formula & symmetry & theory & result \\
\hline
intermetallic RuCoAl2 & Fm-3m, No. 225 & PBE & unit cell volume (16 atoms) 202.1 Å³ \\
delafossite LaCuO2 & R-3m & LDA & unit cell volume (hexagonal axes) 206.6 Å³; number of formula units Z 3 \\
Fe6AlSnC2 (iron aluminum tin carbide) & Fm-3m, No. 225 & PBEsol & unit cell volume (Z = 4) 417.6 Å³ \\
Ca2CO2F4 & Cmc2_1, No. 36 & PBE & unit cell volume (36 atoms) 575.3 Å³ \\
LaLu2TaO7 & Cmcm & r²SCAN & unit cell volume 589.8 Å³; number of atoms in the cell 44 \\
Pb2FeNbO6 (lead iron niobium oxide) & P4/mmm, No. 123 & PBEsol & unit cell volume (Z = 1) 123.6 Å³ \\
NbAu6Zn & P4/mmm & SevenNet-l3i5 (machine-learned potential) & unit cell volume (8 atoms) 144.0 Å³ \\
intermetallic TiWIr2 & P4/mmm, No. 123 & SCAN & unit cell volume (Z = 1) 58.01 Å³ \\
K3TbCl6 (potassium terbium chloride) & P2_1/c, No. 14 & r²SCAN+rVV10 & unit cell volume 601.2 Å³; number of formula units Z 2 \\
HgZn3Se2Te2 & R3m & Stillinger-Weber (force field) & unit cell volume (hexagonal axes, 24 atoms) 638.7 Å³ \\
Sr2CuCrF10 (strontium copper chromium fluoride) & P-1, No. 2 & PBE+U & unit cell volume 234.1 Å³; number of formula units Z 1 \\
PtPdGe2 (platinum palladium germanide) & Pmn2_1, No. 31 & PET-MAD-S 1.6 (machine-learned potential) & unit cell volume 130.2 Å³; number of atoms in the cell 8 \\